According to DFT-r2SCAN, La2In8Al (#123) has a La 5d orbital occupancy per atom of 2.4, a normalized first moment of the occupied La 5d projected density of states about EF of -2.34 eV, a La 4f orbital occupancy per atom of 0.2, a normalized first moment of the occupied La 4f projected density of states about EF of -1.14 eV, an In 5s orbital occupancy per atom of 1.2 and a normalized first moment of the occupied In 5s projected density of states about EF of -5.17 eV. At the DFT-r2SCAN level, YPd6Sn4 (#187) shows an Y 4d orbital occupancy per atom of 2.0, a normalized first moment of the occupied Y 4d projected density of states about EF of -2.36 eV, a Pd 4d orbital occupancy per atom of 9.3, a normalized first moment of the occupied Pd 4d projected density of states about EF of -3.43 eV, a Sn 5s orbital occupancy per atom of 1.4 and a normalized first moment of the occupied Sn 5s projected density of states about EF of -8.14 eV.